{"formula": "SnGeSi₂", "sg": "I-42d, No. 122", "xc": "r²SCAN+SOC", "remark": "The undoped crystal's own electrons and holes change the coefficient by 10 μV/K or more up to 10¹⁹ per cm³ at 900 K, and the second set's often at heavier doping and lower temperature too. Those values hang on the gap, and on giving electrons and holes the same relaxation time. r2SCAN usually makes a gap too narrow. HSE06 gives these bands a gap of 0.97 eV", "intrinsic σ/τ at 600 K [×10¹⁸ per Ω m s]": 0.0094, "intrinsic σ/τ at 900 K [×10¹⁸ per Ω m s]": 0.18}
{"formula": "SrMg₂BiSb", "sg": "P3m1, No. 156", "xc": "HSE06+SOC", "intrinsic σ/τ at 600 K [×10¹⁸ per Ω m s]": 0.0015, "intrinsic σ/τ at 900 K [×10¹⁸ per Ω m s]": 0.046}